Computed values

| formula | space group | method | result |
|---|---|---|---|
| Cs2InI5 | I4mm | r2SCAN+rVV10 | Bader partial charge averaged over Cs sites 0.85 e; Bader partial charge averaged over In sites 1.17 e; Bader partial charge averaged over I sites -0.57 e |
| Zr2NiPdCu2Ga2 | P-4m2 | r2SCAN | Bader partial charge averaged over Zr sites 1.56 e; Bader partial charge averaged over Ni sites -0.84 e; Bader partial charge averaged over Pd sites -1.10 e; Bader partial charge averaged over Cu sites -0.48 e; Bader partial charge averaged over Ga sites -0.11 e |
| Ti<sub>4</sub>NiIr<sub>3</sub> | No. 139 | r2SCAN | Bader partial charge averaged over Ti sites 1.48 e; Bader partial charge averaged over Ni sites -0.74 e; Bader partial charge averaged over Ir sites -1.73 e |
| C<sub>14</sub>H<sub>30</sub>CoN<sub>2</sub>O<sub>16</sub> | No. 2 | r2SCAN+U+rVV10 | Bader partial charge averaged over N sites -1.13 e; Bader partial charge averaged over H sites 0.44 e; Bader partial charge averaged over Co sites 1.47 e; Bader partial charge averaged over C sites 0.57 e; Bader partial charge averaged over O sites -1.26 e |
| CaZnAl | R-3m | r2SCAN | Bader partial charge averaged over Ca sites 1.28 e; Bader partial charge averaged over Zn sites -0.82 e; Bader partial charge averaged over Al sites -0.47 e |
| CaHf<sub>2</sub>TiN<sub>4</sub> | No. 74 | r2SCAN | Bader partial charge averaged over Ca sites 1.37 e; Bader partial charge averaged over Hf sites 2.23 e; Bader partial charge averaged over Ti sites 1.77 e; Bader partial charge averaged over N sites -1.90 e |
| TlSrFe2Br8 | P1 | r2SCAN+U+rVV10 | Bader partial charge averaged over Tl sites 0.73 e; Bader partial charge averaged over Sr sites 1.60 e; Bader partial charge averaged over Fe sites 1.31 e; Bader partial charge averaged over Br sites -0.62 e |
| Zr6CoSe2 | P-62m | r2SCAN | Bader partial charge averaged over Zr sites 0.88 e; Bader partial charge averaged over Co sites -2.02 e; Bader partial charge averaged over Se sites -1.63 e |
| CrPd<sub>3</sub> | No. 139 | r2SCAN | Bader partial charge averaged over Cr sites 1.02 e; Bader partial charge averaged over Pd sites -0.34 e |
| CaLa3Fe | Pm-3m | r2SCAN | Bader partial charge averaged over Ca sites 0.65 e; Bader partial charge averaged over La sites 0.34 e; Bader partial charge averaged over Fe sites -1.65 e |
| ZnBeS<sub>2</sub> | No. 8 | r2SCAN | Bader partial charge averaged over Zn sites 0.95 e; Bader partial charge averaged over Be sites 1.68 e; Bader partial charge averaged over S sites -1.32 e |
| MgCu<sub>2</sub>Si | No. 63 | r2SCAN | Bader partial charge averaged over Mg sites 1.62 e; Bader partial charge averaged over Cu sites -0.50 e; Bader partial charge averaged over Si sites -0.63 e |
| Y<sub>2</sub>Cu<sub>3</sub>ZnAl<sub>4</sub> | No. 115 | r2SCAN | Bader partial charge averaged over Y sites 1.67 e; Bader partial charge averaged over Cu sites -2.10 e; Bader partial charge averaged over Zn sites -1.19 e; Bader partial charge averaged over Al sites 1.04 e |
| MgRh<sub>2</sub>Ga<sub>4</sub> | No. 136 | r2SCAN | Bader partial charge averaged over Mg sites 1.57 e; Bader partial charge averaged over Rh sites -1.25 e; Bader partial charge averaged over Ga sites 0.23 e |
| AmMgH<sub>4</sub> | No. 36 | r2SCAN | Bader partial charge averaged over Am sites 1.39 e; Bader partial charge averaged over Mg sites 1.65 e; Bader partial charge averaged over H sites -0.76 e |
| Ho<sub>2</sub>Al<sub>3</sub>Ge<sub>4</sub> | No. 64 | r2SCAN | Bader partial charge averaged over Ho sites 1.55 e; Bader partial charge averaged over Al sites 1.51 e; Bader partial charge averaged over Ge sites -1.91 e |
| Co<sub>5</sub>Mn<sub>3</sub>O<sub>16</sub> | No. 8 | r2SCAN+U | Bader partial charge averaged over Co sites 1.68 e; Bader partial charge averaged over Mn sites 2.00 e; Bader partial charge averaged over O sites -0.90 e |
| PrP<sub>2</sub> | No. 14 | r2SCAN | Bader partial charge averaged over Pr sites 1.69 e; Bader partial charge averaged over P sites -0.84 e |
| Li<sub>3</sub>TbBi<sub>2</sub> | No. 164 | r2SCAN | Bader partial charge averaged over Li sites 0.86 e; Bader partial charge averaged over Tb sites 1.61 e; Bader partial charge averaged over Bi sites -2.09 e |
| LaAlSi | No. 187 | r2SCAN | Bader partial charge averaged over La sites 1.34 e; Bader partial charge averaged over Al sites 1.05 e; Bader partial charge averaged over Si sites -2.39 e |
| Sr<sub>6</sub>TeSe<sub>3</sub>S<sub>2</sub> | No. 12 | r2SCAN+rVV10 | Bader partial charge averaged over Sr sites 1.51 e; Bader partial charge averaged over Te sites -1.44 e; Bader partial charge averaged over Se sites -1.50 e; Bader partial charge averaged over S sites -1.54 e |
| K<sub>9</sub>InSe<sub>7</sub> | No. 14 | r2SCAN+rVV10 | Bader partial charge averaged over K sites 0.79 e; Bader partial charge averaged over In sites 1.06 e; Bader partial charge averaged over Se sites -1.17 e |
| FeRhIr<sub>2</sub> | No. 25 | r2SCAN | Bader partial charge averaged over Fe sites 0.73 e; Bader partial charge averaged over Rh sites -0.18 e; Bader partial charge averaged over Ir sites -0.27 e |
| tetragonal TlInTe<sub>2</sub> | - | r2SCAN+rVV10 | Bader partial charge averaged over Tl sites 0.50 e; Bader partial charge averaged over In sites 0.82 e; Bader partial charge averaged over Te sites -0.66 e |
| Li<sub>3</sub>PaO<sub>4</sub> | No. 139 | r2SCAN | Bader partial charge averaged over Li sites 0.90 e; Bader partial charge averaged over Pa sites 2.86 e; Bader partial charge averaged over O sites -1.39 e |
| Sr<sub>2</sub>Cu<sub>3</sub>AlGe<sub>4</sub> | No. 115 | r2SCAN | Bader partial charge averaged over Sr sites 1.37 e; Bader partial charge averaged over Cu sites -0.26 e; Bader partial charge averaged over Al sites 1.63 e; Bader partial charge averaged over Ge sites -0.90 e |
| SrCaSn<sub>2</sub>S<sub>4</sub> | No. 10 | r2SCAN+rVV10 | Bader partial charge averaged over Sr sites 1.50 e; Bader partial charge averaged over Ca sites 1.51 e; Bader partial charge averaged over Sn sites 1.08 e; Bader partial charge averaged over S sites -1.29 e |
| Li<sub>4</sub>InBr<sub>5</sub> | No. 156 | r2SCAN+rVV10 | Bader partial charge averaged over Li sites 0.90 e; Bader partial charge averaged over In sites 0.68 e; Bader partial charge averaged over Br sites -0.85 e |
| NdAgPb | No. 186 | r2SCAN | Bader partial charge averaged over Nd sites 1.48 e; Bader partial charge averaged over Ag sites -0.63 e; Bader partial charge averaged over Pb sites -0.85 e |
| C<sub>12</sub>H<sub>14</sub>N<sub>4</sub>O<sub>4</sub> | No. 2 | r2SCAN+rVV10 | Bader partial charge averaged over C sites 0.17 e; Bader partial charge averaged over H sites 0.08 e; Bader partial charge averaged over O sites -0.51 e; Bader partial charge averaged over N sites -0.27 e |
| PdAuZn<sub>6</sub> | No. 123 | r2SCAN | Bader partial charge averaged over Pd sites -0.64 e; Bader partial charge averaged over Au sites -0.89 e; Bader partial charge averaged over Zn sites 0.25 e |
| Nb<sub>2</sub>O<sub>3</sub> | No. 15 | r2SCAN | Bader partial charge averaged over Nb sites 1.91 e; Bader partial charge averaged over O sites -1.28 e |